Calculated properties

Formula  Space group  Case  Theory  Remark  Result
CaLa2PtO6  P21/c  negative charge carriers (e⁻)  HSE06 with spin–orbit coupling  -  largest ratio of power factor to scattering time at room temperature 18 ×10¹⁰ W/(m K² s); largest ratio of power factor to scattering time at 600 K 31 ×10¹⁰ W/(m K² s); largest ratio of power factor to scattering time at 900 K 34 ×10¹⁰ W/(m K² s)
Ag2HgGeTe2Se2  C2  p-type conduction  r2SCAN with spin–orbit coupling  The undoped crystal's own electrons and holes change the coefficient by 10 μV/K or more up to 10¹⁸ per cm³ at 300 K, up to 10¹⁹ at 600 K and up to 10²⁰ at 900 K, and the second set's often at heavier doping and lower temperature too. Those values, of which some even have their sign reversed, hang on the gap, and on giving electrons and holes the same relaxation time. r2SCAN usually makes a gap too narrow. HSE06 gives these bands a gap of 0.46 eV  peak thermoelectric power factor per relaxation time at room temperature for a thermopower magnitude of 100 μV/K or more 6.2 ×10¹⁰ W/(m K² s)